First-principles data

Cd2TeSe (P-4m2) / LDA / cell volume 120.9 Å³ / number of formula units Z 1